Calculated properties

Crystal & Space group & Functional & Cell volume per atom [Å3/atom] \\
\hline
TaPtSe3Te & Cm, no. 8 & r²SCAN+D3(BJ)-ATM & 23.9 \\